First-principles data

Formula & Space group & System & Functional & Result \\
\hline
GdY2Mg3ZnTl2 & Amm2 & - & r2SCAN meta-GGA & gadolinium electric field gradient (V$_{zz}$) 9.20 ×10²¹ V/m²; η of the EFG at Gd 0.86; magnitude of the Gd quadrupole coupling constant 283 MHz; highest-frequency Gd NQR line 158 MHz; yttrium electric field gradient (V$_{zz}$) 4.61 ×10²¹ V/m²; η of the EFG at Y 0.97 \\
LiZn(CO3)(OH) & Pmn21 & at 300 K & r2SCAN meta-GGA & cubic anharmonic force as a percentage of the harmonic force at classical thermal displacements 15 \\
DyIr2Si2 & I4/mmm & - & r2SCAN meta-GGA & incompressibility 191 GPa \\
scandium polonide (ScPo) & P6$_{3}$/mmc & (10$\bar{1}$0) slab & DFT (PBEsol) & surface energy 0.61 J/m^2 \\
alpha-dibismuth trimolybdenum dodecaoxide & - & (010) slab, outermost layer O, subsurface 5 O, from the bulk band edges & r2SCAN meta-GGA & conduction band minimum below the vacuum level 4.70 eV \\
C$_{15}$H$_{10}$BrNO$_{2}$ & Cc & - & r²SCAN+rVV10 & electron effective mass along a direction 10° from [10$\bar{1}$] 5.3 m0; conduction-band effective mass at 26° from the c axis 8.5 m0; conduction-band effective mass along b 11 m0 \\
F$_{3}$H$_{8}$MnN$_{2}$O$_{4}$S & P2$_{1}$/c & - & r²SCAN+U+rVV10 & mean-field ordering temperature 32 K; Weiss temperature -32 K; bandwidth of the spin-wave dispersion 4.1 meV; max. magnon speed 2.3 km/s \\
FeLi$_{5}$Ni$_{4}$O$_{10}$ & C2/m & - & HSE06 hybrid DFT & calculated E$_{gap}$ 1.91 eV \\
Cs3PmTm2Te6 & C2/m & - & r²SCAN+rVV10 & conduction-band effective mass along b 0.41 m0; electron effective mass along a 0.41 m0; effective mass of electrons along the ab-plane normal 0.60 m0 \\
ZrO$_{2}$ (111) (baddeleyite structure)–Ta (110) interface & - & - & r²SCAN+rVV10 with HSE06 band edges & n-type SBH 1.09 eV \\
C16H10BrNO2 & P-1 & - & HSE06 hybrid DFT & calculated E$_{g}$ (direct) 3.30 eV; calculated SOC-corrected band gap 3.26 eV \\
Sb4As2Te3 & C2/m & - & r²SCAN+rVV10 & enthalpy of formation -0.01 eV per atom \\